DFT results

| crystal | symmetry | theory | hull distance [meV per atom] | cohesive energy per atom [eV/atom] | electronic DOS g(EF) [per eV per atom] | Sommerfeld parameter γ from the bare DOS at EF [mJ/(mol K²)] | calculated density [g/cc] | energy of formation including the spin-orbit interaction [eV/atom] |
|---|---|---|---|---|---|---|---|---|
| AuBaI₆ | P1̄, no. 2 | r2SCAN+rVV10 | 66 | 2.59 | 0.14 | 2.64 | 5.63 | -0.738 |
| Hf2VNi9 | P4/mmm | r2SCAN meta-GGA | 58 | 5.29 | 0.32 | 9.1 | 10.72 | -0.355 |